Computed values

Task: estimate the PBEsol result for Mn1 O6 Sn1 Ti2 (R3, rhombohedral).
Answer: unit cell volume (hexagonal axes, Z = 3) 340.1 Å³ and volume per atom 11.34 Å³

Task: estimate the PET-MAD-S 1.6 (machine-learned potential) result for Cd2 Hg1 Te6 Zn3 (P3m1, trigonal).
Answer: unit cell volume (12 atoms) 381.8 Å³

Q: What does LDA give for Al2PSb (R-3m)?
A: The unit cell volume (hexagonal axes, 12 atoms) is 228.8 Å³.

Task: estimate the r²SCAN+D3(BJ) result for C3H3IN2O3 (P21/m).
Answer: unit cell volume 310.3 Å³ and number of formula units Z 2

Q: What does PET-MAD-S 1.6 (machine-learned potential) give for Au4 Ba1 Sn2 Sr3 (C2, monoclinic)?
A: The unit cell volume is 563.5 Å³ and the number of formula units Z is 2.

Task: estimate the r²SCAN+rVV10 result for Y7Ni2TeSe (Imm2).
Answer: unit cell volume (22 atoms) 556.8 Å³ and volume per atom 25.31 Å³

Task: estimate the MACE-MPA-0 (machine-learned potential) result for Au2 In2 Sb1 (P-3m1, trigonal).
Answer: unit cell volume 124.0 Å³ and number of formula units Z 1

Task: estimate the r2SCAN result for B6 K1 (Pm-3m, cubic).
Answer: unit cell volume (7 atoms) 74.62 Å³

Task: estimate the PET-OMAD-S (machine-learned potential) result for Cd1 O2 Zn1 (P3m1, trigonal).
Answer: unit cell volume (16 atoms) 221.2 Å³

Task: estimate the r²SCAN+U result for Fe4 Ni1 O12 Ti3 (P1, triclinic).
Answer: unit cell volume (Z = 1) 207.0 Å³

Task: estimate the r2SCAN result for Fe1 Te2 Zr6 (P-62m, hexagonal).
Answer: unit cell volume 190.5 Å³ and number of formula units Z 1

Task: estimate the r2SCAN result for Ag1 Cu1 Sc1 (P4/nmm, tetragonal).
Answer: unit cell volume (6 atoms) 100.4 Å³

Task: estimate the BEEF-vdW result for rock-salt CaSe.
Answer: unit cell volume (Z = 4) 216.2 Å³

Q: What does PET-OMAD-S (machine-learned potential) give for Al1 Au3 La1 Si1 (P2/m, monoclinic)?
A: The unit cell volume (6 atoms) is 113.8 Å³.

Task: estimate the PBEsol result for Al4 As2 B1 Sb3 (Cm, monoclinic).
Answer: unit cell volume 485.1 Å³ and number of atoms in the cell 20

Task: estimate the PBEsol result for Ge1 Pt1 Si1 (P4/nmm, tetragonal).
Answer: unit cell volume (Z = 2) 101.7 Å³

Q: What does revTPSS give for Al4 Ga2 N5 P1 (P3m1, trigonal)?
A: The unit cell volume (12 atoms) is 145.6 Å³ and the volume per atom is 12.13 Å³.

Q: What does r2SCAN give for Zn3Al2Se6 (R3)?
A: The unit cell volume (hexagonal axes) is 789.3 Å³ and the number of atoms in the cell is 33.

Q: What does r2SCAN give for H2 Ra2 Te1 (I4/mmm, tetragonal)?
A: The unit cell volume (10 atoms) is 295.8 Å³ and the volume per atom is 29.58 Å³.

Q: What does PBE+D3(BJ) give for Mo2SSe3 (P21/m)?
A: The unit cell volume is 229.4 Å³ and the number of formula units Z is 2.

Q: What does PBE give for Dy2 Mn4 Ni13 Si9 (Fmmm, orthorhombic)?
A: The unit cell volume (112 atoms) is 1410 Å³.

Task: estimate the r2SCAN result for LiNbO3-type ZnGeO3 (R3c).
Answer: unit cell volume (hexagonal axes) 285.9 Å³ and number of formula units Z 6

Task: estimate the LDA result for TaRh2Cu (P4/mmm).
Answer: unit cell volume (4 atoms) 54.25 Å³

Q: What does r2SCAN give for Pd1 Sb2 Th3 Zr3 (P-62m, hexagonal)?
A: The unit cell volume (9 atoms) is 235.4 Å³ and the volume per atom is 26.16 Å³.